Calculated properties

We ran r2SCAN on the Al5P2AsSb2 (11-20) surface (space group R3m) (8.2 Å thick film) and found that its surface energy γ is 0.7 J/m^2.

We ran r2SCAN on Ti3CS (space group P6_3mc) and found that its V/N is 14 Å3/atom.

We ran r2SCAN on Na2In2IrO6 (space group C2/m) and found that its ⟨q_Bader⟩(Na) is 0.88 e, its ⟨q_Bader⟩(In) is 1.87 e, its ⟨q_Bader⟩(Ir) is 1.71 e and its ⟨q_Bader⟩(O) is -1.20 e.

We ran r2SCAN+rVV10 on orthorhombic CsCuO(110)/4H SiC(10-10) and found that its ideal work of separation (W_sep) is 0.367 J/m^2, its shortest nearest-neighbour distance across the interface is 3.35 angstrom and its interface dipole potential is -2.56 eV.

We ran optB86b-vdW on Ca2CuO4 (space group I4/mmm) and found that its ΔEf is -2.1 eV/atom.

When CaSc2S3 (space group P-3m1) is calculated with r2SCAN, the reflectance at a wavelength of 450 nm is 8 %, the reflectance at a wavelength of 550 nm is 44 %, the reflectance at a wavelength of 633 nm is 67 % and the reflectance at a wavelength of 650 nm is 69 %.

When Tl2SrFe3F12 (space group C2/m) is calculated with r2SCAN+U, the Curie–Weiss temperature is -182 K.

We ran r2SCAN on Fe3Al (space group Immm) and found that its real part of the dielectric function at 633 nm is -2.8 and its absorptive part ε2 of the complex permittivity for 633 nm light is 18.

We ran r2SCAN on SrZr2RuSb (space group P4/nmm) and found that its calculated energy gap is 0.0 eV.

We ran r2SCAN+rVV10 on a-Hf-Zr-Al-Si-O-N (cation ratio Hf:Zr:Al:Si = 68:17:10:5, N/(N+O) = 0.5) (remark: a learned potential made the glass; this method failed its lab check; its conductivities tend to be low) and found that its harmonic Allen-Feldman heat conductivity at room temperature is 0.795 W m⁻¹ K⁻¹ and its thermal diffusivity (300 K) is 0.329 mm²/s.

When VRu2Pt (space group P4/mmm) is calculated with r2SCAN, the interband ε2 at 0.5 eV is 81, the interband ε2 at 0.75 eV is 72, the interband ε2 at 1 eV is 71, the interband ε2 at 1.25 eV is 56, the interband ε2 at 1.5 eV is 57 and the interband ε2 at 2 eV is 51.

We ran r2SCAN on Hf3Ni2Pt2As4 (space group Pm) and found that its D(EF) is 0.23 per eV per atom.

When YZrAs2 (space group R-3m) is calculated with r2SCAN, the shear modulus of elasticity is 64.2 GPa, the E is 160 GPa, the Poisson coefficient is 0.24, the mass per unit volume is 6.16 g/cm³, the inverse volume compressibility is 103 GPa and the elastic anisotropy index Aᵁ is 0.98.

When Ag2ScInSe4 (space group I-4) is calculated with r2SCAN+rVV10, the gravimetric heat capacity at constant volume (298 K) is 0.276 kJ/(kg K).

When CeNdGeCl2 (space group P3m1) is calculated with r2SCAN+rVV10, the Ge-site Vzz is -1.24 ×10²¹ V/m², the EFG asymmetry parameter η at the Ge site is 0.03, the modulus of the germanium nuclear quadrupole coupling e²Qq/h is 5.90 MHz and the Ge NQR frequency ν_NQR (highest line) is 0.983 MHz.

When Fe5GaGe2 (space group I4/mmm) is calculated with PBEsol+DMFT at 600 K with a fixed double counting, the magnetic-ion share of the DMFT DOS at the gap edge where that share is smaller (0 if gapless or if a wide band sets the gap) is 0.00 %.